DFT results

| Compound | Space group | Case | Functional | Remark | ΔE_sub [eV] |
|---|---|---|---|---|---|
| WMoO₄ | P6̄m2, #187 | Ta at the W position (TaW), under +2% of biaxial strain in the (0001) plane, 1 in 4 | rev-vdW-DF2 | - | -1.57 |
| Rb₂ThPbS₄ | P2/m, #10 | Sn at the Pb position (SnPb), 1 in 4 | HSE06 | - | 0.50 |
| ScAl₂N₃ | Cm, #8 | Y at the Sc position (YSc) (site 2 of 2), 1 in 6 | SCAN+rVV10 | doubtful: it includes the strain energy of another functional's geometry | 1.12 |
| scheelite-type HfGeO₄ | - | Cu at the Ge position (CuGe), 1 in 4 | WC | doubtful: it includes the strain energy of another functional's geometry | 5.90 |
| CoPtPdCu | P4mm, #99 | Fe at the Co position (FeCo), 1 in 8 | PBEsol | - | -0.39 |
| Cu₂B₂SSe₃ | C2, #5 | Te at the S position (TeS), 1 in 4 | r2SCAN+D4 | - | 1.63 |
| SrZnOTe | P2₁, #4 | In at the Zn position (InZn), 1 in 8 | MACE-MPA-0+D3(BJ) (machine-learned potential) | - | 0.67 |
| Cu₂MoBr₆ | - | Cl at the Br position (ClBr) in a sheet, 1 in 24 | PBEsol | - | -0.30 |
| NiAuSn₆ | C2/m, #12 | As at the Sn position (AsSn) (site 3 of 4), 1 in 24 | PBEsol | doubtful | 0.03 |
| InGa6As7 | R3 | C substituting for As (site 2 of 3), 1 in 14 | OFR2 | doubtful: it includes the strain energy of another functional's geometry | 2.40 |
| Hf₂NbMo₃ | R3̄m, #166 | Ta at the Hf position (TaHf), 1 in 8 | r²SCAN | - | 0.37 |
| Ru3Sn7 | Im-3m | Cu substituting for Sn (7-fold site), 1 in 28 | MACE-MPA-0 (machine-learned potential) | - | 1.23 |